Computed values

With r²SCAN, we obtain for La$_3$RhCu (P2$_1$/c) a 3d-projected electron count per Cu site in the occupied bands of 9.7 and a centre of gravity of the occupied Cu 3d states with respect to the Fermi energy of -3.27 eV. With r²SCAN, we obtain for Sr5Mg18Si13 (P-62m) a Sr 4d partial density of states at the Fermi level per eV per Sr atom of 0.086 and a Si 3p partial density of states at the Fermi level per eV per Si atom of 0.061. Calculations on a vacancy on the Sr sublattice (V$_\text{Sr}$) in Sr$_3$Co(CN)$_3$ (P6$_3$/m) (under the most favorable growth conditions for the defect) with r2SCAN with HSE06 band edges (remark: further charges may be stable) yield a ΔH$_f$ (E$_F$ = E$_{VBM}$ + E$_g$/2) of 2.25 eV. Calculations on holes in BaMg$_2$Ge$_2$ (I4/mmm) with HSE06 + SOC yield a max. power factor/τ (T = 300 K) of 1.2 ×10¹⁰ W/(m K² s), a max. power factor/τ (T = 600 K) of 5.4 ×10¹⁰ W/(m K² s) and a max. power factor/τ (T = 900 K) of 9.0 ×10¹⁰ W/(m K² s).